Simulation summary

Ta4Li2O11 (#167)
functional: r²SCAN+rVV10, harmonic
ω_upper/ω_lower of the lowest phonon gap (r2SCAN, 1 if none): 1.03
zero-point energy (r2SCAN): 69.5 meV per atom
vib. entropy (298 K, r2SCAN): 326 J/(mol K)

TlSbO4 (#14), element: Tl
functional: r²SCAN, harmonic
ω_upper/ω_lower of the lowest phonon gap (r2SCAN, 1 if none): 1
zero-point energy (r2SCAN): 64.4 meV per atom
vib. entropy (298 K, r2SCAN): 129.6 J/(mol K)
Tl phonon band center from r2SCAN: 112 cm-1
thallium mean force constant ⟨F⟩ calculated with r2SCAN: 228 N/m
RMS displacement of Tl along one axis at 0 K (r2SCAN): 0.0318 Å

Al3VZr2 (#166)
functional: r²SCAN, harmonic
ω_upper/ω_lower of the lowest phonon gap (r2SCAN, 1 if none): 1
zero-point energy (r2SCAN): 42.3 meV per atom
vib. entropy (298 K, r2SCAN): 155.4 J/(mol K)

Ga2Te5 (#87)
functional: r²SCAN+rVV10, harmonic
ω_upper/ω_lower of the lowest phonon gap (r2SCAN, 1 if none): 1.2
zero-point energy (r2SCAN): 21.6 meV per atom
vib. entropy (298 K, r2SCAN): 304.5 J/(mol K)